At the DFT-r2SCAN level, Y2ScZn in Imm2, no. 44 shows an ε2^inter(0.5 eV) of 68, an ε2^inter(0.75 eV) of 48, an ε2^inter(1 eV) of 31, an ε2^inter(1.25 eV) of 20, an ε2^inter(1.5 eV) of 18 and an ε2^inter(2 eV) of 16.
At the HSE06+SOC level, Th2Re2Si2C in C2/m, no. 12 shows an undoped electrical conductivity over relaxation time along the best-conducting direction at 300 K of 47 ×10¹⁸ per Ω m s, an undoped electrical conductivity over relaxation time along the best-conducting direction at 600 K of 53 ×10¹⁸ per Ω m s, an undoped electrical conductivity over relaxation time along the best-conducting direction at 900 K of 62 ×10¹⁸ per Ω m s, an intrinsic conductivity per relaxation time σ/τ at 300 K along the second most conductive axis of 31 ×10¹⁸ per Ω m s, an intrinsic conductivity per relaxation time σ/τ at 600 K along the second most conductive axis of 36 ×10¹⁸ per Ω m s and an intrinsic conductivity per relaxation time σ/τ at 900 K along the second most conductive axis of 42 ×10¹⁸ per Ω m s.
According to DFT-r2SCAN, Nb14MoRu in Cmmm, no. 65 has a small-sphere absorption in water over the 400–700 nm range of 12 μm²/μm³ and a small-sphere absorption in water over the 700–1350 nm range of 3.8 μm²/μm³.
According to DFT-r2SCAN, SrCaY2 in P4mm, no. 99 has a ρλ product along the least favorable axis of 137 ×10⁻¹⁶ Ω m² and a degree of spin polarization of the current of -35 %.
According to r²SCAN+rVV10, Cr3OsO6F2 in Immm has a calculated bandgap energy of 0.00 eV.
At the DFT-r2SCAN level, Zr4NiC3 in P63/mmc, no. 194 shows a Zr-4d N(EF) per eV per Zr atom of 0.29, a Ni-3d N(EF) per eV per Ni atom of 0.27 and a C-2p N(EF) per eV per C atom of 0.044.
According to DFT-r2SCAN, Cs2InAlSe4 in C2/c, no. 15 (temperature: 300) has a phonon thermal conductivity along the c axis at 300 K from r2SCAN Boltzmann transport calculations of 0.32 W/m·K.
According to DFT-r2SCAN, VMoRhIr in Pmmm, no. 47 has an unsigned quadrupole coupling constant (QCC) of Mo of 0.646 MHz, a Vzz(Rh) of 3.44 ×10²¹ V/m² and a Rh quadrupolar asymmetry parameter ηQ of 0.17.
At the DFT-r2SCAN level, Ta4MnGe in P4/mcc shows a DOS at EF with SOC of 0.66 per eV per atom.
According to DFT-r2SCAN, strontium zinc tantalate (Sr3ZnTa2O9) in P-3m1, no. 164 has a mass density of 7.13 g/cm³, an energy above the convex hull of competing phases of -11 meV per atom and a cohesive energy of 6.32 eV atom⁻¹.
At the DFT-HSE06 level, the (11-1) Tl4Si5O12 surface in C2/c, no. 15 (terminated by Tl (out of TlSi), with O, O, 2 O, Si (out of TlSi) and Tl beneath, from the bulk band edges) shows a CBM depth below vacuum of 2.09 eV.
According to DFT-r2SCAN, Pb3ZrF10 in Cmcm has an energy separation ΔE to the next valence band of 0.00 eV.